Computed values

r2SCAN + SOC gives electrons as charge carriers in strontium tin oxide (SrSn2O3) in Pcca, #54 a Seebeck coefficient at 300 K (doping 1e+18 per cm³) of -566 μV/K, a Seebeck coefficient at 300 K (doping 1e+19 per cm³) of -369 μV/K, a Seebeck coefficient at 300 K (doping 1e+20 per cm³) of -183 μV/K and a Seebeck coefficient at 300 K (doping 1e+21 per cm³) of -48 μV/K.
r2SCAN+D3(BJ) predicts that C2H6Hg2O6S2 in C2/c, #15 (under an applied pressure of 3 GPa) (remark: without LO-TO splitting) has a highest zone-center phonon of 3198 cm-1.
r2SCAN shifted to the HSE06 gap predicts that bismuth fluoride (BiF3) in P63/mmc, #194 has an onset of direct absorption at 1 per μm of 6.79 eV, a calculated onset above band gap of 0.02 eV, an onset of direct absorption at 10 per μm of 6.83 eV, a direct absorption at 589 nm of 0.00 per μm and an efficiency of an ideal solar cell 0.5 μm thick by direct absorption of 0.0 %.
DFT (r2SCAN) predicts that Li2TiTeO6 in Pnn2 has a calculated Kane energy of the transition across the least direct gap of 0.03 eV.